CaMn4O8 (C2/m) by HSE → largest sphere-integrated Mn moment magnitude 3.34 Bohr magnetons
Ca2AgZnF8 (P-1) by HSE → largest sphere-integrated Ag moment magnitude 0.63 Bohr magnetons
TlYVCl6 (P-31c) by HSE → largest sphere-integrated V moment magnitude 2.51 Bohr magnetons
Co2(PO4)Cl (C2/c) by HSE → largest sphere-integrated Co moment magnitude 2.62 Bohr magnetons
LiMnCr2F8 (Cmm2) by HSE → largest sphere-integrated Mn moment magnitude 4.26 Bohr magnetons, largest sphere-integrated Cr moment magnitude 3.12 Bohr magnetons
NaBaCrF6 (P312) by HSE → largest sphere-integrated Cr moment magnitude 2.44 Bohr magnetons
Rb3MnF7 (P4/mbm) by HSE → largest sphere-integrated Mn moment magnitude 2.53 Bohr magnetons
BaSrBiFeO6 (F-43m) by HSE → largest sphere-integrated Fe moment magnitude 3.98 Bohr magnetons
TlPt(PO4)2 (R-3) by HSE → largest sphere-integrated Tl moment magnitude 0.22 Bohr magnetons, largest sphere-integrated O moment magnitude 0.18 Bohr magnetons
K3NaIr2O9 (P63/mmc) by HSE → largest sphere-integrated Ir moment magnitude 0.62 Bohr magnetons, largest sphere-integrated O moment magnitude 0.30 Bohr magnetons